Computed values

Ca2PBr [R-3m] by r2SCAN+rVV10 => distance to the next valence band 0.00 eV
SiO2 [Ia-3d] by r2SCAN (remark: with most of the surface rearranged) => mean surface energy of the equilibrium shape 0.72 J/m², share of the equilibrium shape on its main form of face 100 %, flatness of the equilibrium shape 1, elongation of the equilibrium shape 1, sphericity of the equilibrium shape 0.81, formation energy of a 5 nm particle -2.885 eV per atom; vs observed: SiO2 (amorphous): mean surface energy = 0.26 J/m² (296 K, total surface energy, anhydrous, heat of solution)
ZrNiSi [Pnma] by r2SCAN => shear modulus 108 GPa, Young's modulus 267 GPa, Poisson ratio 0.24, density 6.63 g/cm³, hydrostatic bulk modulus 173 GPa, universal anisotropy index 0.14
SbO2 [Pnna], (011) surface, ending in 0.5 O (out of 2 O) over half a plane of Sb, 1.5 O (out of 2 O) and Sb, from the bulk band edges by r2SCAN => surface ionization energy 7.87 eV
Y6Ir2O [P21/c] by r2SCAN => electrons per atom (filled shells, Y 4d) 1.9, band centre from the Fermi level (filled shells, Y 4d) -2.03 eV, electrons per atom (filled shells, Ir 5d) 8.1, band centre from the Fermi level (filled shells, Ir 5d) -2.81 eV, electrons per atom (filled shells, O 2p) 4.9, band centre from the Fermi level (filled shells, O 2p) -5.80 eV
Pb6WO6(BO3)2 [Cmcm] by r2SCAN+rVV10 => electron effective mass 0.72 electron masses
W3Al2C [P4132] by r2SCAN => calculated band gap 0.00 eV
La2Ta3O8S2 [Pnnm], V_S defect, 4g site at (0.02, 0.13, 0), under growth conditions most favorable to the defect by r2SCAN with HSE06 band edges (remark: further charges may be stable) => formation energy with Fermi level at valence band top (charge +2) -0.05 eV
PtI2Br [C2/c], +2% biaxial strain in (001), no Poisson relaxation by HSE06 => mean distance to the nearest neighbour 2.537 Å, shortest distance from I to its first shell of neighbours 2.610 Å, longest distance from I to its first shell of neighbours 3.542 Å
β-WO3 [Pbcn] by HSE06 (remark: doubtful) => hole mass (harmonic mean over directions) 1.858 m_e
Ru2HfSi [Fm-3m], Al on Si's site, in the growth that favours it most by r2SCAN with HSE06 band edges (remark: Its formation energy is below zero at every Fermi level, so either the crystal takes up this defect in bulk, or a competing phase that would limit it isn't listed) => formation energy with Fermi level in mid gap -1.09 eV
BaCaSbH [P63mc] by optB88-vdW => electron effective mass 1.05 electron masses
SrRh3Cu2 [P6/mmm] by r2SCAN => resistivity times mean free path along worst axis 25.8 ×10⁻¹⁶ Ω m²
CsAgMoCl6 [P312] by r2SCAN+U+rVV10 shifted to the HSE06 gap => refractive index at long wavelengths 1.93, electronic permittivity 3.73, refractive index at 589 nm 1.87, birefringence at long wavelengths 0.244, birefringence at 589 nm 0.076, onset of direct absorption at 1 per μm 1.30 eV
Ba3In2Bi4 [C2/m] by r2SCAN => shortest distance between two atoms 2.975 Å
BaPd2Ge2 [I4/mmm] by r2SCAN => interband ε2 (0.5 eV) 18, interband ε2 (0.75 eV) 12, interband ε2 (1 eV) 10, interband ε2 (1.25 eV) 13, interband ε2 (1.5 eV) 21, interband ε2 (2 eV) 15
NiO [Fm-3m] by r2SCAN+U+rVV10 => density 6.84 g/cm³; vs observed: density = 6.67 g/cm³ (cubic, 298 K)
SrLaRh2O6 [Imm2] by r2SCAN => field gradient Vzz (Sr) -6.86 ×10²¹ V/m², field gradient's asymmetry (Sr) 0.78, quadrupole coupling size (Sr) 50.6 MHz, highest NQR line (Sr) 8.00 MHz, field gradient Vzz (La) -12.4 ×10²¹ V/m², field gradient's asymmetry (La) 0.91
CsRbMgSn [Amm2] by r2SCAN => formation energy -0.24 eV per atom
wurtz-stannite AgCd2GaSe4, n-type conduction by HSE06 + SOC => Seebeck coefficient at 300 K (doping 1e+18 per cm³) -224 μV/K, Seebeck coefficient at 300 K (doping 1e+19 per cm³) -77 μV/K
GaAl2VO6 [R3] by r2SCAN+U => distance to the next valence band of its spin 0.05 eV
Sr3GaP3 [Cmce], electrons by r2SCAN + SOC (remark: The undoped crystal's own electrons and holes change the coefficient by 10 μV/K or more up to 10¹⁸ per cm³ at 900 K, and the second set's often at heavier doping and lower temperature too. Those values hang on the gap, and on giving electrons and holes the same relaxation time. r2SCAN usually makes a gap too narrow. HSE06 gives these bands a gap of 1.37 eV) => Seebeck coefficient at 300 K (doping 1e+18 per cm³) -415 μV/K, Seebeck coefficient at 300 K (doping 1e+19 per cm³) -224 μV/K, Seebeck coefficient at 300 K (doping 1e+20 per cm³) -77 μV/K, Seebeck coefficient at 300 K (doping 1e+21 per cm³) -34 μV/K
PdSnTe4 [C2/m], at the lattice parameters of PdSnSe4 by r2SCAN+D3(BJ) => lowest optical phonon at the zone centre (negative if imaginary) 32.48 cm⁻¹
Y3Ga3Si [Imm2] by r2SCAN => spin polarisation of the current, negative for the minority spin 32 %, lowest plasma frequency of any direction 2.74 eV, highest plasma frequency of any direction 3.87 eV, resistivity times mean free path 22.2 10⁻¹⁶ Ω m², resistivity times mean free path, along the best axis 15.7 10⁻¹⁶ Ω m², resistivity times mean free path, along the worst axis 30.0 10⁻¹⁶ Ω m²
CsTlO2 [P63/mmc] by HSE06 => calculated band gap 2.11 eV
Ba2Cu2O3 [C2/m], neutral V_Cu defect, Cu-rich by r2SCAN => formation energy 1.50 eV
Sc3IrZn3Ge2 [P-62m] by r2SCAN => electron phonon coupling lambda 0.46, three lowest branches share of lambda 32 %, superconducting temperature 0.68 K, superconducting temperature anisotropic 0.93 K, superconducting temperature by McMillan's formula 0.81 K, superconducting temperature by Allen and Dynes formula 0.82 K
InAlSb2 [P3m1], +1.5% biaxial strain in the (11-20) plane by PBEsol (remark: doubtful: the gap is so narrow that the bands may be crossed or inverted) => calculated smallest direct gap 0.142 eV
CaCo2SiGe [I4mm] by HISS => density of states within about 0.2 eV of the Fermi level 0.195 states/eV per atom
Sr2BiF [Cmce] by r2SCAN+rVV10 => volume 30.5 Å³ per atom
Y5SnSi2 [I4/mcm] by r2SCAN => log moment slope with log volume -0.43, hydrostatic bulk modulus 65.4 GPa
Sr2ZnBiAs [P21/m] by r2SCAN+rVV10 shifted to the HSE06 gap => refractive index at 589 nm (along b) 3.87, refractive index at 589 nm (at 29° from c) 3.92, refractive index at 589 nm (at 13° from a) 4.28